formula, symmetry, system, functional, remark, result, expt.
AuIr2Si4, R-3m, -, r2SCAN meta-GGA, -, unscreened Drude plasma energy 6.16 eV; minimum unscreened ħω_p over polarizations 3.97 eV; lowest plasmon excitation energy 19.75 eV; quasi-static Q_LSPR (−ε1/ε2) at 633 nm 0.25; opaque-surface solar absorptance α_sol 41 %; VLT (10 nm film) 38 %, -
TaNi2Al5, I4/mmm, -, r2SCAN meta-GGA, -, density of states at the Fermi level with spin-orbit coupling 0.28 per eV per atom; cohesive energy with SOC 4.82 eV per atom, -
Ba3BO3P, P6_3/mmc, -, r2SCAN meta-GGA, -, average atomic basin volume of barium from Bader analysis 27.0 Å³; average atomic basin volume of boron from Bader analysis 1.9 Å³; average atomic basin volume of phosphorus from Bader analysis 47.6 Å³; average atomic basin volume of oxygen from Bader analysis 16.3 Å³, -
Cu2AgTeS, P2_1/m, -, r2SCAN meta-GGA, -, ρλ along the worst axis 50.4 ×10⁻¹⁶ Ω m², -
Al4N2PAs, Cm, -, WC, doubtful: it includes the strain energy of another functional's geometry, heat of formation -0.69 eV per atom, -
Pt5Co3Ti, Imm2, -, DFT (PBEsol), -, net magnetic moment μ 0.58 μB/atom, -
β-KrF2, -, -, HSE06+D3(BJ), doubtful: it includes the strain energy of another functional's geometry, heat of formation 0.02 eV per atom, KrF2 (solid): formation enthalpy = 15.5 kJ/mol (298 K)
CuNiTi, I4mm, -, r2SCAN meta-GGA, -, real part of the dielectric constant at a wavelength of 633 nm 15; ε2 at 633 nm 20, -
Zn0.3125Cd0.25Mg0.4375S/Zn0.625Cd0.375S on Zn0.3125Mg0.6875S(001), -, -, HSE06+SOC, -, conduction-band offset (second layer minus the first layer) -0.242 eV; valence-band offset (first layer minus the second layer) -0.389 eV; calculated energy gap of the first layer 3.363 eV; calculated energy gap of the second layer 2.732 eV, -
InCu2Rh3, P4/mmm, -, r2SCAN meta-GGA, -, net magnetic moment μ 0.29 μB/atom, -
Cu2HgSnTeSe3, Cm, at 300 K, r2SCAN+rVV10, -, "κL,a 1.9 W/(m K); κL along b 1.8 W/(m K); c-axis phonon thermal conductivity kph 1.6 W/(m K)", -
Y3Pd2Al4, C2/m, -, r2SCAN meta-GGA, -, Drude plasma frequency 2.77 eV; square root of the mean-square Fermi velocity 4.07 ×10⁵ m/s; ρ0λ product 28.4 ×10⁻¹⁶ Ω m²; lowest free-carrier plasma energy 2.14 eV; maximum plasma frequency 3.61 eV; ρλ product along the best axis 18.6 ×10⁻¹⁶ Ω m², -
TcCa3O6, R-3, -, HSE06 hybrid DFT, -, calculated Eg (direct) 1.60 eV, -
Au3Y2La3, -, "thin (001)-oriented layer, ~11 Å thick, indexed on the ordered crystal's axes, outermost Y replaced by Sc", r2SCAN meta-GGA, -, electronic density of states near the Fermi level (within about 0.2 eV) 1.462 states/eV per atom, -
IrAgCl6, C2, -, r2SCAN+rVV10, -, "1L electron affinity 6.82 eV; net magnetisation M of the isolated layer 2 μB per formula unit; single-layer thickness (outermost atoms, center to center) 2.67 Å; monolayer strain on release from the crystal 0.0 %; basal spacing of the crystal 5.53 Å; nearest atom-pair distance across the interlayer gap 3.39 Å", -
half-Heusler SnNiTi, F-43m, -, r2SCAN meta-GGA, -, calculated E_gap 0.52 eV, -
InTi4GeN2, P-6m2, -, DFT (PBEsol), -, heat of formation -1.30 eV per atom, -
IrTm5Sb2, Pbam, -, r2SCAN+rVV10, -, shear modulus G 43 GPa; Young modulus 107 GPa, -
Y3Te2S, I4/mmm, -, r2SCAN+rVV10, -, electron occupation of the 4d subshell per yttrium atom 2.2; electron occupation of the 5s subshell per tellurium atom 1.6; occupied Te 5s band center relative to the Fermi level -12.76 eV; electron occupation of the 5p subshell per tellurium atom 4.5; occupied Te 5p band center relative to the Fermi level -4.41 eV; electron occupation of the 3p subshell per sulfur atom 4.6, -
Rb4GeBr6, R-3c, -, r2SCAN+rVV10, -, CBM effective mass 4.20 m_e, -
SnO2, Pbcn, calculated at 300 K, r2SCAN meta-GGA, -, frequency below which phonons contribute 50% of κL 73 1/cm; frequency below which phonons contribute 90% of κL 177 1/cm, -
TiNa2FCl4, P4/mmm, -, PBEsol+DMFT, -, maximum dynamically screened moment of a d shell in the paramagnetic state 0.981 μ_B; largest equal-time local magnetic moment of any d shell 1.329 μ_B, -
Ta2MnO6, P-31m, -, r2SCAN+U, -, magnitude of the Ta quadrupole coupling constant 1037 MHz; highest nuclear quadrupole resonance frequency of tantalum 222 MHz; principal component of the electric field gradient at the oxygen site 2.42 ×10²¹ V/m²; quadrupole asymmetry parameter for oxygen 0.46; magnitude of the O quadrupole coupling constant 1.50 MHz; highest nuclear quadrupole resonance frequency of oxygen 0.433 MHz, -
NbScO4, Pnc2, H at an interstitial site (H_i), HSE06 hybrid DFT, -, (+1/0) charge transition level above the VBM 4.14 eV; (+1/0) charge transition level below the CBM 0.78 eV, -
zinc-blende GaAs, -, Si–vacancy defect pair (SiGa–VAs), HSE06 hybrid DFT, Si_Ga–v_As(-1) can rearrange into a lower defect; Si_Ga–v_As(-2) can rearrange into a lower defect; Si_Ga–v_As can rearrange into a lower defect; at or just beyond a band edge in HSE06, (-1/-2) charge transition level above the VBM 1.45 eV; (-1/-2) charge transition level below the CBM -0.10 eV, -
USc2Rb3Te6, C2/m, -, r2SCAN+rVV10, -, hole effective mass along b 2.9 m_e; mh* along a 2.9 m_e, -
(11-22) 6H-RuBaO3 surface, P6_3/mmc, -, r2SCAN meta-GGA, -, surface energy σ 1.20 J/m², -
Mo2Al2WC5, R3m, -, r2SCAN meta-GGA, -, lattice constant a 3.044 Å; lattice parameter c 37.80 Å; theoretical density 8.040 g/cm³; average distance from each atom to its closest neighbor 2.137 Å, -
GaBaN, P4/nmm, -, HSE06 hybrid DFT, -, electronic density of states near the Fermi level (within about 0.2 eV) 0.228 states/eV per atom, -
ordered Si0.5Ge0.5, P-6m2, -0.5% (0001) biaxial strain, r2SCAN meta-GGA, -, lattice constant a 3.886 Å; lattice parameter c 6.461 Å; theoretical density 3.959 g/cm³; average distance from each atom to its closest neighbor 2.375 Å; shortest Ge–X distance (X in the first shell) 2.388 Å; first-shell Ge bond distance (max.) 2.464 Å, -
Hf4CN3, Pmmm, -, HSE06 hybrid DFT, -, wavenumber of the lowest-lying optical phonon at the Brillouin zone centre (negative if imaginary) 108.0 1/cm, -
Al3Os2, I4/mmm, -, r2SCAN meta-GGA, -, density of states at the Fermi level with spin-orbit coupling 0.36 per eV per atom; cohesive energy with SOC 5.81 eV per atom, -